1. Sb₂H₈IBr [P4mm, No. 99]: rev-vdW-DF2 directionally averaged hole effective mass (harmonic mean) 0.573 m_0, Hill-averaged shear modulus GH 8.93 GPa, isotropic Young's modulus in the Voigt–Reuss–Hill (VRH) scheme 22.89 GPa, highest Gamma-point phonon wavenumber of the calculated cell 1909 1/cm, mixing energy relative to SbH₄Br and SbH₄I in the P4/nmm structure 4.855 meV per atom, isotropic Poisson ratio (VRH) 0.281
2. a-(Al₀.₈₉La₀.₁₁)₂O₃: r2SCAN+rVV10 (remark: a learned potential made the glass; this method failed its lab check; its conductivities tend to be low) Allen-Feldman thermal conductivity at 100 K 0.479 W/(m·K), Allen-Feldman thermal conductivity at 150 K 0.760 W/(m·K), Allen-Feldman thermal conductivity at 200 K 0.978 W/(m·K), Allen-Feldman thermal conductivity at 250 K 1.14 W/(m·K), Allen-Feldman thermal conductivity at 400 K 1.41 W/(m·K), Allen-Feldman thermal conductivity at 500 K 1.50 W/(m·K)
3. ceria (CeO₂), Hᵢ center: r2SCAN with HSE06 band edges number of unpaired electrons per defect of charge +1 0.00, number of unpaired electrons per defect of charge 0 1, number of unpaired electrons per defect of charge -1 0.00
4. Sr-Mg-Ag compound SrMg₂Ag₄ [I4/mmm, No. 139]: r2SCAN meta-GGA ε′(633 nm) -17, imaginary part of the dielectric constant at a wavelength of 633 nm 9.6
5. Ta-Cr compound Ta₄Cr₃ [P6/mmm, No. 191]: r2SCAN meta-GGA saturation magnetic polarisation Js 0.026 T, electron spin polarisation at εF 5 %
6. Ta2NiAl3 [R-3m]: r2SCAN meta-GGA bulk modulus B0 184 GPa
7. Ga₂TeS₄ [I4/m, No. 87], Cl_S center, growth conditions most conducive to defect formation: r2SCAN+rVV10 with HSE06 band edges (remark: further charges may be stable) defect formation energy at mid-gap 1.30 eV
8. SmCuOTe [P4/nmm, No. 129]: r2SCAN meta-GGA effective mass of electrons in the (001) plane 1.1 m_0, electron mass parallel to the c-axis 0.69 m_0
9. magnesium zinc selenide Mg₃Zn₂Se₅ [I-4m2, No. 119], +1% axial strain in the [110] direction: TM average volume per atom 24 Å^3/atom
10. GeSCl [Cm, No. 8]: r2SCAN+rVV10 energy above the convex hull 48 meV per atom, cohesive energy 3.45 eV/atom, mass density 2.93 g/cm3
11. TlMg₂₄Cd₇PS₃₁ [R3m, No. 160]: r2SCANh net magnetic moment μ 0.0 Bohr magnetons per atom
12. Nb4Rh4Sn3Sb [P-43m], on the lattice of Nb4Rh4Bi3Sb: DFT (PBEsol) lowest optical phonon frequency at Γ (imaginary shown as negative) 67.01 1/cm